Simulation summary

According to DFT-r2SCAN, CaGe2O5 (space group P-1) has a formation energy per atom of -2.3 eV/atom.
At the DFT-r2SCAN level, Sc2YS2 (space group R-3m, no. 166) shows a formation energy per atom of -1.7 eV/atom.
According to r2SCAN+rVV10, Ba5Sb2P (space group C2/c, no. 15) has a Ba 5d contribution to N(EF) in states per eV per Ba atom of 0.039, a Sb 5s contribution to N(EF) in states per eV per Sb atom of 0.003, a Sb 5p contribution to N(EF) in states per eV per Sb atom of 0.013 and a P 3p contribution to N(EF) in states per eV per P atom of 0.011.
At the r2SCAN+rVV10 with HSE06 band edges level, a B1 KI(100)/tetragonal NaMgAs(001) stack shows a valence-band edge of KI above that of NaMgAs of -2.51 eV and a conduction-band edge of KI above that of NaMgAs of 0.440 eV.